Simulation summary

compound & space group & theory & remark & total magnetic moment [μB per formula unit] \\
\hline
rhombohedral U$_5$AlC$_3$ & R-3m & r2SCAN meta-GGA & - & 0.00 \\
NaTl3Os2O9 & Cmcm & r2SCAN meta-GGA & - & 0.00 \\
hexagonal GdNiAl & P-62m & HSE06 hybrid DFT & - & 7.34 \\
tetragonal CsMoFeP$_2$ & I-4m2 & GGA-PBE & another spin order may be lower & 2.76 \\
monoclinic Ca$_4$BiBr$_5$ & C2/m & r2SCAN+rVV10 & - & 0.00 \\
orthorhombic VSi$_2$ (vanadium disilicide) & Fddd & r2SCAN meta-GGA & - & 0.00 \\
MgAl2S4 & R-3m & r2SCAN+rVV10 & - & 0.00 \\
cubic Sc$_2$Ti$_2$As$_3$ & I2$_1$3 & r2SCAN meta-GGA & - & 0.25 \\
Co2Si-type dinickel germanide & - & r2SCAN meta-GGA & - & 0.00 \\
Mn2AuNiSb2 & P-62m & GGA-PBEsol & another spin order may be lower & 7.99 \\
tetragonal MnFePd$_6$ & P4/mmm & MS2 & - & 9.44 \\
orthorhombic Li$_4$FeP$_2$ & Immm & r2SCAN meta-GGA & another spin order may be lower & 3.41 \\
tetragonal Mn$_2$Co$_4$SnPb & P4/mmm & r2SCAN+rVV10 & another spin order may be lower & 10.61 \\
VTaO4 & Cmc21 & PBE+U & another spin order may be lower & 2.00 \\
LaInS2 & R-3m & r2SCAN+rVV10 & - & 0.00 \\
TlCrS2 & R-3m & HSE06 hybrid DFT & - & 3.0 \\